r2SCAN+U predicts that ScCrO4 [Cmm2] has a bulk elastic modulus of 149 GPa.

r²SCAN predicts that YAg2O4 [C2/c] has a bulk elastic modulus of 151 GPa.

r²SCAN predicts that Y8Si11 [Imm2] has a bulk elastic modulus of 91 GPa.

MACE-MPA-0 (machine-learned potential) gives VRu2Zn [Fm-3m] a bulk elastic modulus of 231 GPa.

r²SCAN predicts that RhIn2 [P4/mmm] has a bulk elastic modulus of 109 GPa.

r²SCAN gives Sc2MgRu [P4/mmm] a bulk elastic modulus of 74 GPa.

r²SCAN gives Ti4AuGeC2 [P-6m2] a bulk elastic modulus of 169 GPa.

SevenNet-l3i5 (machine-learned potential) predicts that TaW5 [Cmmm] has a bulk elastic modulus of 301 GPa.

r²SCAN gives Y2Ni2Si [C2/c] a bulk elastic modulus of 105 GPa.

r²SCAN gives Ba2Ir2As2N [P-1] a bulk elastic modulus of 74 GPa.

r²SCAN predicts that Ti3NbB4 [Amm2] has a bulk elastic modulus of 230 GPa.

r²SCAN gives ordered Mg0.5Zn0.5Al3 [Amm2] a bulk elastic modulus of 81 GPa.

AM05 gives ordered Cs0.5Rb0.5BaP [P-4m2] a bulk elastic modulus of 22 GPa.

r2SCAN+rVV10 predicts that TlCu2IBr2 [P21/m] has a bulk elastic modulus of 21 GPa.

r2SCAN+rVV10 predicts that SrSn2I6 [C2/m] has a bulk elastic modulus of 14 GPa.

r²SCAN predicts that HoRh2Ge2 [I4/mmm] has a bulk elastic modulus of 149 GPa.

r2SCAN+rVV10 gives Zr2AlSi [Amm2] a bulk elastic modulus of 131 GPa.

r²SCAN gives CaYPd2Si4 [Amm2] a bulk elastic modulus of 109 GPa.

r²SCAN gives Y5IrS4 [I4/mmm] a bulk elastic modulus of 92 GPa.

r²SCAN gives Y3RuCu2 [P4/mmm] a bulk elastic modulus of 86 GPa.

MACE-MPA-0 (machine-learned potential) gives La3In2Ga [P-3m1] a bulk elastic modulus of 48 GPa.

GGA-PBEsol predicts that ZrNbV2Ge2 [P4mm] has a bulk elastic modulus of 178 GPa.

r²SCAN predicts that Ti6MnRu5 [Immm] has a bulk elastic modulus of 224 GPa.

r²SCAN gives MgRh2Sn [Fm-3m] a bulk elastic modulus of 166 GPa.